A sheet of NiBr2 (space group R-3m) (1 layer) was studied in LDA (VWN), where its largest spin moment on one atom equals 1.343 μB. W₂TiReS₈ (space group P3m1) was studied in PBE+D3(BJ), where its largest spin moment on one atom equals 0.293 μB. Within HSE06, Cu₂FeSSe₂ (space group P3m1) is found to have a largest spin moment on one atom of 3.129 μB. CdCl2-type CoCl₂ was studied in PBEsol0, where its largest spin moment on one atom equals 2.681 μB. When it is measured, the ordered moment is 3.1 μB (rhombohedral, for Co, neutron diffraction). Y₂CrFeO₆ (space group P2₁/c) was studied in PBE+U, where its largest spin moment on one atom equals 4.270 μB. Li₃Ti₂Ni₂O₈ (space group C2/m) was studied in LDA, where its largest spin moment on one atom equals 1.445 μB. Within PBE, La3Co4Ga4 (space group Immm) is found to have a largest spin moment on one atom of 1.110 μB. Within PBEsol, MnS (space group R-3m) is found to have a largest spin moment on one atom of 4.487 μB. When MnS (α, Fm-3m) is measured, the ordered moment is 5 μB (for Mn, 4.2 K). LiMnPO₄ (space group I-4) (same cell size and shape as LiCoPO₄) was studied in PBEsol (remark: doubtful), where its largest spin moment on one atom equals 4.412 μB. Measurements on unstrained LiMnPO4 (olivine, Pnma) find an ordered moment of 5.2 μB (for Mn, neutron diffraction). Mg₃Mn₃B₄O₁₂ (space group R3) was studied in r²SCAN, where its largest spin moment on one atom equals 4.540 μB. Within r²SCAN, Pb₂FeGe₂O₇ (space group P-42₁m) is found to have a largest spin moment on one atom of 3.600 μB. Within PBEsol, MnCoFe₄O₈ (space group F-43m) is found to have a largest spin moment on one atom of 3.975 μB. H₄MnO₂BrCl (space group Cm) was studied in LDA, where its largest spin moment on one atom equals 4.089 μB.